First-principles data

According to r2SCAN+rVV10, YN (100) [Fm-3m]/MgO (100) [Fm-3m] has a work of separation of 0.52 J/m², a shortest distance across of 2.54 Å and an interface dipole of 0.17 eV.
At the r2SCAN+rVV10 level, AlAs (110) [F-43m]/KMgH3 (110) [Pm-3m], lattice match 2 shows a work of separation of 1.11 J/m², a shortest distance across of 1.63 Å and an interface dipole of 2.05 eV.
At the r2SCAN+rVV10 level, Cu (100) [Fm-3m]/Ca2Sn (100) [Pnma], lattice match 4 (remark: this method failed a lab check: work of separation) shows a work of separation of 1.60 J/m².
According to r2SCAN+rVV10, CaF2 (110) [Fm-3m]/Si (110) [Fd-3m], lattice match 4 has a work of separation of 0.645 J/m², a shortest distance across of 1.72 Å and an interface dipole of -2.79 eV.
According to r2SCAN+rVV10, I4/mcm SrS2(100) on P2/c YTaO4(11-1) has a work of separation of 1.22 J/m², a shortest distance across of 2.41 Å and an interface dipole of 0.133 eV.
At the r2SCAN+rVV10 level, P63/mmc AuSn(10-10) on F-43m BAs(110) (remark: this method failed a lab check: work of separation) shows a work of separation of 1.30 J/m².
According to r2SCAN+rVV10, Lu2WO6 (001) [P2/c]/BaSnO3 (110) [Pm-3m] has a work of separation of 2.15 J/m², a shortest distance across of 1.89 Å and an interface dipole of 0.272 eV.
According to r2SCAN+rVV10, P-3m1 Ni2In3(01-11) on F-43m TmNiSb(110) (remark: this method failed a lab check: work of separation) has a work of separation of 1.86 J/m².
According to r2SCAN+rVV10, Fm-3m ZrO2(111) on I-42d MgGeAs2(100) has a work of separation of 0.88 J/m², a shortest distance across of 1.99 Å and an interface dipole of -0.59 eV.
According to r2SCAN+rVV10, Nb3S4 (11-20) [P63/m]/ScAl3C3 (10-10) [P63/mmc] (remark: this method failed a lab check: work of separation) has a work of separation of 1.71 J/m².
At the r2SCAN+rVV10 level, CaSc2O4 (001) [Pnma]/HfSe2 (0001) [P-3m1] shows a work of separation of 0.39 J/m², a shortest distance across of 2.90 Å and an interface dipole of -0.12 eV.
According to r2SCAN+rVV10, Na2O (110) [Fm-3m]/AlP (110) [F-43m], lattice match 2 has a work of separation of 2.13 J/m², a shortest distance across of 1.82 Å and an interface dipole of -4.12 eV.
According to r2SCAN+rVV10, SrS (100) [Fm-3m]/Rb2HgO2 (001) [I4/mmm] has a work of separation of 0.542 J/m², a shortest distance across of 2.88 Å and an interface dipole of 2.86 eV.
At the r2SCAN+rVV10 level, MoSi2 (101) [I4/mmm]/PtSn (10-10) [P63/mmc] shows a work of separation of 2.25 J/m², a shortest distance across of 2.44 Å and a contact potential of 0.64 eV.
According to r2SCAN+rVV10, ZnSnF6 (01-12) [R-3]/Al2O3 (11-23) [R-3c] has a work of separation of 1.12 J/m², a shortest distance across of 1.80 Å and an interface dipole of 0.200 eV.
At the r2SCAN+rVV10 level, GaP (110) [F-43m]/SiC (110) [F-43m] shows a work of separation of 2.42 J/m², a shortest distance across of 1.89 Å and an interface dipole of -0.26 eV.